* Sr₂Zn₃O₅ in Immm: r2SCAN unit-cell volume (Z = 2) 258.2 Å³
* Ga₂SbAs in Cm: PBEsol unit-cell volume 618.0 Å³, number of atoms in the cell 24
* BaSI in C2/m: r2SCAN+rVV10 unit-cell volume (Z = 4) 428.9 Å³
* HfZrTa₂Si₂ in I4mm: r2SCAN unit-cell volume 215.1 Å³, number of formula units Z 2
* C₁₇H₁₂N₂O₄ in P1̄: r2SCAN+rVV10 unit-cell volume 685.3 Å³, number of formula units Z 2, volume per atom 9.790 Å³
* PtAg₅ in P6̄2m: r2SCAN unit-cell volume 101.3 Å³, number of atoms in the cell 6, volume per atom 16.88 Å³
* WMo₄Re₁₂Mn₁₂ in I4̄3m: PBE unit-cell volume (58 atoms) 776.6 Å³
* Y₇ScNb₈O₃₂ in C2: r2SCANh unit-cell volume (Z = 2) 1157 Å³
* CaMgRh₂O₅ in Pbam: r2SCAN unit-cell volume 386.3 Å³, number of atoms in the cell 36
* bismuthinite (Bi2S3) in Pnma: r2SCAN+D4 unit-cell volume 505.8 Å³, number of formula units Z 4
* CdVBiO6 in P-1: PBEsol unit-cell volume (Z = 2) 239.1 Å³, volume per atom 13.28 Å³
* FrOsF₆ in R3̄: PBEsol unit-cell volume (hexagonal axes) 463.4 Å³, number of formula units Z 3, volume per atom 19.31 Å³
* ScAuGe in P6₃mc: HSE06 unit-cell volume 111.6 Å³, number of formula units Z 2, volume per atom 18.61 Å³
* Na₂NbOsO₆ in R3̄: CHGNet 0.3.0 (machine-learned potential) unit-cell volume (hexagonal axes, Z = 3) 357.7 Å³
* CdSiN₂ in P6̄m2: rev-vdW-DF2 unit-cell volume (4 atoms) 59.04 Å³, volume per atom 14.76 Å³
* anti-PbO-type CoSe: r2SCAN+rVV10 unit-cell volume (4 atoms) 74.88 Å³
* TiPt₃Ag₂ in P2/m: r2SCAN unit-cell volume 94.49 Å³, number of formula units Z 1, volume per atom 15.75 Å³
* HfNbSi in Ima2: PET-OMat-S (machine-learned potential) unit-cell volume 209.8 Å³, number of atoms in the cell 12
* Cs₂CaCl₄ in Pbam: r2SCAN unit-cell volume 504.0 Å³, number of atoms in the cell 14
* PdSTe in P3m1: LDA unit-cell volume (Z = 1) 58.16 Å³
* AlB₂AsPSb in Cm: r2SCAN unit-cell volume 420.7 Å³, number of atoms in the cell 24
* Sc3GaO6 in R3: PBEsol unit-cell volume (hexagonal axes) 333.2 Å³, number of formula units Z 3
* Li₈Ag₄Bi₃Sb in P4̄3m: r2SCAN unit-cell volume (16 atoms) 307.2 Å³
* Ni₂Ge in P6₃/mmc: r2SCAN unit-cell volume 69.02 Å³, number of formula units Z 2, volume per atom 11.50 Å³
* Br in Cmce: rev-vdW-DF2 unit-cell volume (8 atoms) 246.2 Å³
* AuCu3-type YSn3 in Pm-3m: r2SCAN unit-cell volume (4 atoms) 103.5 Å³
* In₃Ga₂As₂P₃ in R3m: r2SCAN+SOC unit-cell volume (hexagonal axes, 30 atoms) 736.6 Å³
* FeZr₃₁N₃₂ in Pm3̄m: r2SCAN unit-cell volume 768.0 Å³, number of formula units Z 1
* NbPtMo₂S₈ in P6̄m2: r2SCAN+D3(BJ) unit-cell volume 223.6 Å³, number of formula units Z 1, volume per atom 18.63 Å³
* Yb₂SiS₄ in P2₁/m: r2SCAN unit-cell volume 302.4 Å³, number of formula units Z 2, volume per atom 21.60 Å³
* AuCuSb in P4/nmm: PBEsol unit-cell volume 110.2 Å³, number of formula units Z 2
* Ti₅CN₄ in I4/mmm: r2SCAN+rVV10 unit-cell volume (20 atoms) 190.9 Å³